{"compound": "La₃Ge₇", "space_group": "Cmmm, no. 65", "method": "DFT-r2SCAN", "C_abs/V of a small sphere in water (400–700 nm) [μm²/μm³]": 15, "C_abs/V of a small sphere in water (700–1350 nm) [μm²/μm³]": 3.9}
{"compound": "Zn₂MoO₅", "space_group": "C2, no. 5", "system": "at 6 GPa", "method": "HSE06+BSE", "binding energy E_bind of the lowest momentum-direct exciton [eV]": 0.884, "energy of the first bright exciton [eV]": 3.001, "refractive index at 589 nm including excitonic effects": 2.421}
{"compound": "Ba₂BN₂F", "space_group": "Pnma, no. 62", "system": "T = 300 K", "method": "DFT-r2SCAN", "median group speed of heat-conducting phonon modes [km/s]": 1.8}
{"compound": "CsPu₃F₁₀", "space_group": "C2/m, no. 12", "method": "r2SCAN+U", "net magnetization [μ_B/atom]": 1.07}
{"compound": "Sr2Pd2Si", "space_group": "Fdd2", "method": "DFT-r2SCAN", "L* value": 77, "CIE 1976 a* coordinate": 0.00, "color parameter b*": 9, "CIELAB chroma": 9}
{"compound": "Mg2Ni6C", "space_group": "Fm-3m", "method": "DFT-r2SCAN", "C_abs/V of a small sphere in water (400–700 nm) [μm²/μm³]": 22, "C_abs/V of a small sphere in water (700–1350 nm) [μm²/μm³]": 4.3}
{"compound": "K₂AgNp₂Se₆", "space_group": "P1̄, no. 2", "method": "DFT-HSE06", "computed E_g (direct) [eV]": 0.57}
{"compound": "HoTc2", "space_group": "P63/mmc", "method": "DFT-r2SCAN", "remark": "metallic, and in good metals electrons carry most of the heat", "ratio of bulk modulus to shear modulus": 21.3, "longitudinal acoustic velocity [km/s]": 4.16, "transverse sound velocity [km/s]": 0.87, "average sound velocity [km/s]": 1.00, "Θ_D [K]": 113, "κ_min [W m-1 K-1]": 0.48}
{"compound": "Co2RuIr", "space_group": "I-4m2", "method": "DFT-r2SCAN", "C_abs/V of a small sphere in water (400–700 nm) [μm²/μm³]": 7.5, "C_abs/V of a small sphere in water (700–1350 nm) [μm²/μm³]": 3.2}
{"compound": "Ag2Al2TeSe3", "space_group": "C2", "system": "Fe on Al's site, in the growth that favours it most", "method": "r2SCAN+rVV10 with HSE06 band edges", "defect formation enthalpy with the Fermi energy at midgap [eV]": 0.32}
{"compound": "InGaSiF6", "space_group": "P3m1", "method": "DFT-r2SCAN", "11 component of the elastic stiffness tensor in Voigt notation [GPa]": 31.6, "12 component of the elastic stiffness tensor in Voigt notation [GPa]": 25.5, "13 component of the elastic stiffness tensor in Voigt notation [GPa]": 10.7, "33 component of the elastic stiffness tensor in Voigt notation [GPa]": 19.4, "44 component of the elastic stiffness tensor in Voigt notation [GPa]": 8.2, "14 component of the elastic stiffness tensor in Voigt notation [GPa]": 0.9}
{"compound": "Sr₄BiAsO", "space_group": "I4mm, no. 107", "method": "r2SCAN+rVV10", "11 component of the elastic stiffness tensor in Voigt notation [GPa]": 92.7, "12 component of the elastic stiffness tensor in Voigt notation [GPa]": 25.4, "13 component of the elastic stiffness tensor in Voigt notation [GPa]": 23.2, "33 component of the elastic stiffness tensor in Voigt notation [GPa]": 75.4, "44 component of the elastic stiffness tensor in Voigt notation [GPa]": 27.6, "66 component of the elastic stiffness tensor in Voigt notation [GPa]": 34.5}
{"compound": "Ag₅CuF₈", "space_group": "I4̄, no. 82", "method": "DFT-r2SCAN", "ratio of bulk modulus to shear modulus": 4.85, "longitudinal acoustic velocity [km/s]": 3.49, "transverse sound velocity [km/s]": 1.41, "average sound velocity [km/s]": 1.59, "Θ_D [K]": 201, "κ_min [W m-1 K-1]": 0.63}
{"compound": "ZnBe2Se3", "space_group": "Cc", "method": "DFT-r2SCAN", "energy above hull (E_hull) [meV/atom]": 14, "cohesive energy (E_coh) [eV atom⁻¹]": 3.67, "calculated density [g/cm³]": 4.69}
{"compound": "LaAuSn", "space_group": "F-43m", "method": "DFT-r2SCAN", "vibrational Helmholtz energy A_vib at 50 K [meV/atom]": 17, "vibrational Helmholtz energy A_vib at 100 K [meV/atom]": 9, "vibrational Helmholtz energy A_vib at 200 K [meV/atom]": -21, "vibrational Helmholtz energy A_vib at 298 K [meV/atom]": -63, "vibrational Helmholtz energy A_vib at 600 K [meV/atom]": -236, "vibrational Helmholtz energy A_vib at 1000 K [meV/atom]": -526}
{"compound": "MnZrF6", "space_group": "R-3", "method": "r2SCAN+U and HSE06", "static relative permittivity": 6.6}